Computed values

ThPd3Al2 (P6/mmm, No. 191) was studied in r²SCAN, where its cell volume equals 107.8 Å³, its number of formula units Z equals 1 and its volume per atom equals 17.97 Å³.

Within r²SCAN, B4N3Sb (Cm, No. 8) is found to have a cell volume of 174.4 Å³, a number of atoms in the cell of 16 and a volume per atom of 10.90 Å³.

Hf3SnO8 (P-43m, No. 215) was studied in HSE06, where its cell volume equals 130.4 Å³, its number of formula units Z equals 1 and its volume per atom equals 10.87 Å³.

Cs2SeBr3I3 (R3m, No. 160) was studied in PBEsol, where its cell volume (hexagonal axes) equals 1018 Å³ and its number of formula units Z equals 3.

Within revPBE+D3, ErBiW2O9 (Pnma, No. 62) is found to have a cell volume (52 atoms) of 716.0 Å³.

rock-salt YN (Fm-3m) was studied in PET-OMATPES (a learned potential that was trained on r2SCAN), at its own relaxed structure and not DFT's, where its cell volume equals 117.4 Å³ and its number of formula units Z equals 4.

Mo4TeSSe6 (Cm, No. 8) was studied in MACE-MPA-0+D3(BJ) (machine-learned potential), where its cell volume equals 494.1 Å³ and its number of formula units Z equals 2.

Ca2H(BH4)3 (Pm, No. 6) was studied in r²SCAN, where its cell volume (Z = 1) equals 166.9 Å³ and its volume per atom equals 9.270 Å³.

Within r2SCAN+rVV10, MgSO3·5H2O (P-1, No. 2) is found to have a cell volume (40 atoms) of 338.8 Å³.

Cu2SnS3 (Imm2, No. 44) was studied in r2SCAN+SOC, where its cell volume (Z = 2) equals 239.7 Å³.

KAuO2 (Cmcm, No. 63) was studied in MACE-MPA-0 (machine-learned potential), where its cell volume equals 335.8 Å³ and its number of formula units Z equals 4.

Within optB88-vdW, KB2SbO6 (R-3, No. 148) is found to have a cell volume (hexagonal axes, Z = 3) of 383.5 Å³.

Within PET-MAD-S 1.6 (machine-learned potential), BaLiPt (P4/nmm, No. 129) is found to have a cell volume (6 atoms) of 147.8 Å³ and a volume per atom of 24.63 Å³.

Within r²SCAN, RhAs (P4/nmm, No. 129) is found to have a cell volume of 61.16 Å³ and a number of formula units Z of 2.

ZrTiS2 (P4mm, No. 99) was studied in PBEsol, where its cell volume equals 64.60 Å³ and its number of atoms in the cell equals 4.

Within r2SCAN+rVV10, La2TeI2 (R-3m, No. 166) is found to have a cell volume (hexagonal axes, Z = 3) of 578.7 Å³.

ScMoCr4 (F-43m, No. 216) was studied in r²SCAN, where its cell volume equals 327.1 Å³ and its number of formula units Z equals 4.

Na2PbGeTe3Se (Cm, No. 8) was studied in PBEsol, where its cell volume equals 459.6 Å³ and its number of formula units Z equals 2.

LiBaAuC4 (C2) was studied in r²SCAN, where its cell volume equals 267.5 Å³, its number of atoms in the cell equals 14 and its volume per atom equals 19.11 Å³.

Hf2ZrGeO8 (I-42m, No. 121) was studied in SevenNet-0 (machine-learned potential), where its cell volume equals 267.6 Å³, its number of formula units Z equals 2 and its volume per atom equals 11.15 Å³.

K2SnSe2 (Pnma, No. 62) was studied in r²SCAN, where its cell volume equals 691.4 Å³ and its number of formula units Z equals 4.

Within HSE06, Nb3V2Ge (Cmmm, No. 65) is found to have a cell volume of 188.8 Å³, a number of formula units Z of 2 and a volume per atom of 15.73 Å³.

Within PBEsol, CuV2S4 (Fd-3m) is found to have a cell volume (56 atoms) of 914.5 Å³.

Within optB88-vdW, Na2LaBiS4 (P2/m, No. 10) is found to have a cell volume of 201.0 Å³, a number of formula units Z of 1 and a volume per atom of 25.12 Å³.

Within MEAM (force field), PtNi3 (C2/m, No. 12) is found to have a cell volume of 191.5 Å³ and a number of atoms in the cell of 16.

Within mBEEF, In2Al3P2Sb3 (R3m) is found to have a cell volume (hexagonal axes) of 832.0 Å³ and a number of formula units Z of 3.

Ga3AlAsN3 (Pm, No. 6) was studied in PBEsol, where its cell volume (Z = 1) equals 108.4 Å³ and its volume per atom equals 13.55 Å³.

Ti5GeSi2 (I4/mcm, No. 140) was studied in r²SCAN, where its cell volume equals 498.2 Å³, its number of atoms in the cell equals 32 and its volume per atom equals 15.57 Å³.

Within PET-OMat-S (machine-learned potential), AuGa3 (Pm-3n, No. 223) is found to have a cell volume (Z = 2) of 150.1 Å³.

Within PBEsol, Hf4Fe3Co (Pmmm, No. 47) is found to have a cell volume (8 atoms) of 118.7 Å³ and a volume per atom of 14.84 Å³.

moissanite-6H (SiC) was studied in PBE+D3(BJ), where its cell volume (Z = 6) equals 123.9 Å³.

Si (Ia-3, No. 206) was studied in PBE, where its cell volume equals 295.0 Å³, its number of atoms in the cell equals 16 and its volume per atom equals 18.44 Å³.